First-principles data

Calculations on SiGe (P63/mmc) with revPBE yield a unit-cell volume (4 atoms) of 74.94 Å³. Calculations on tetragonal LiAlW2O8 (P-4m2) with r2SCAN meta-GGA yield a unit cell volume of 151.2 Å³ and a number of atoms in the cell of 12. With DFT (PBE), we obtain for orthorhombic HfTiN (Cmmm) a unit cell volume (12 atoms) of 168.4 Å³. Calculations on monoclinic Ag2HgSnTe3S (Cm) with r2SCAN+rVV10 yield a unit-cell volume of 489.9 Å³, a number of atoms in the cell of 16 and a volume per atom of 30.62 Å³. Calculations on rhombohedral BiInSe2 (R3m) with r2SCAN+rVV10 yield a unit cell volume (hexagonal axes) of 350.9 Å³ and a number of atoms in the cell of 12. Calculations on InGa3S4 (Pm) with DFT (PBEsol) yield a cell volume of 165.9 Å³, a number of formula units Z of 1 and a volume per atom of 20.74 Å³. With r2SCAN+U, we obtain for rhombohedral AcCuO2 (R-3m) a unit cell volume (hexagonal axes, Z = 3) of 238.0 Å³. Calculations on hexagonal InAlSe3 (P63/mmc) with PET-OMat-S (machine-learned potential) yield a unit cell volume of 250.1 Å³ and a number of atoms in the cell of 10. With DFT (PBE), we obtain for monoclinic W4FeCoB4 (C2/m) a unit cell volume of 207.3 Å³ and a number of atoms in the cell of 20. Calculations on cubic LiMgCuGe (F-43m) with DFT (PBE) yield a unit cell volume of 237.4 Å³ and a number of atoms in the cell of 16. Calculations on cubic Mn2In2O7 (Fd-3m) with r2SCAN meta-GGA yield a cell volume V (Z = 8) of 917.8 Å³. Calculations on NbW (R-3m) with SevenNet-0 (machine-learned potential) (remark: doubtful: it relaxed to a cell whose proportions differ from the given one's by over 8%) yield a cell volume V (hexagonal axes) of 105.7 Å³ and a number of formula units Z of 3. With r2SCAN+rVV10, we obtain for monoclinic Ba5Bi2 (C2/c) a volume of the conventional unit cell (Z = 4) of 1375 Å³. Calculations on VSnS2Se2 (P2/m) with rev-vdW-DF2 yield a volume of the conventional unit cell (Z = 1) of 129.9 Å³ and a volume per atom of 21.65 Å³. With PET-OMAD-S (machine-learned potential), we obtain for B2 LaHg a unit-cell volume of 56.49 Å³, a number of atoms in the cell of 2 and a volume per atom of 28.25 Å³. With PET-OMat-S (machine-learned potential), we obtain for rhombohedral TiSiC2 (R3m) a unit cell volume (hexagonal axes) of 143.2 Å³ and a number of atoms in the cell of 12. Calculations on orthorhombic Rb4ZrTiBi4 (I222) with DFT (PBEsol) yield a volume of the unit cell of 855.6 Å³ and a number of formula units Z of 2. Calculations on tetragonal Ba3CaTe4 (P4/mmm) with r2SCAN meta-GGA yield a cell volume V of 331.8 Å³, a number of formula units Z of 1 and a volume per atom of 41.48 Å³. Calculations on fcc Pt with r2SCAN meta-GGA yield a unit-cell volume (4 atoms) of 61.32 Å³. With r2SCAN meta-GGA, we obtain for cubic Pb2ZrTaO6 (Fm-3m) a unit cell volume (Z = 4) of 555.2 Å³. Calculations on rhombohedral K6HgF8 (R-3) with r2SCAN meta-GGA yield a unit-cell volume (hexagonal axes) of 806.4 Å³ and a number of atoms in the cell of 45. With PET-MAD-S 1.6 (machine-learned potential), we obtain for cubic Nb12Al2GaSn (Fm-3) a volume of the conventional unit cell of 1141 Å³, a number of formula units Z of 4 and a volume per atom of 17.82 Å³. Calculations on monoclinic Ag2TeI6 (C2/m) with r2SCAN meta-GGA yield a unit cell volume of 684.7 Å³, a number of atoms in the cell of 18 and a volume per atom of 38.04 Å³. Calculations on trigonal CaBi2O6 (P-31m) with HSE06 hybrid DFT yield a unit-cell volume of 132.3 Å³ and a number of formula units Z of 1. Calculations on orthorhombic RbMgInTe2 (Cmme) with DFT (PBEsol) yield a cell volume of 787.5 Å³ and a number of formula units Z of 4. With PBE+D3(BJ), we obtain for tetragonal MgGeO3 (P4mm) a cell volume of 57.01 Å³ and a number of atoms in the cell of 5. With r2SCAN meta-GGA, we obtain for Na2C2PN (Pmm2) a unit cell volume of 116.8 Å³, a number of formula units Z of 1 and a volume per atom of 19.46 Å³. Calculations on LaTaO4 (Cmc21) with SevenNet-l3i5 (machine-learned potential) yield a volume of the unit cell of 337.2 Å³ and a number of atoms in the cell of 24. With PET-MAD-S 1.6+D3(BJ) (machine-learned potential), we obtain for Mo2SSe3 (Cm) a cell volume of 240.2 Å³ and a number of formula units Z of 2. With DFT (PBEsol), we obtain for CoSb2 (Pnnm) a conventional cell volume of 117.5 Å³ and a number of atoms in the cell of 6. Calculations on trigonal NbMoCN (P3m1) with r2SCAN meta-GGA yield a unit cell volume of 42.84 Å³ and a number of atoms in the cell of 4. With DFT (PBEsol), we obtain for RbYS2 (P-3m1) a volume of the unit cell of 106.8 Å³ and a number of formula units Z of 1.